DFT results

At the r2SCAN+U shifted to the HSE06 gap level, UBaNaO$_4$ (No. 107) shows a refractive index at long wavelengths of 1.89, an electronic permittivity of 3.56, a refractive index at 589 nm of 1.92, a birefringence at long wavelengths of 0.076, a birefringence at 589 nm of 0.078 and a Abbe number of 34.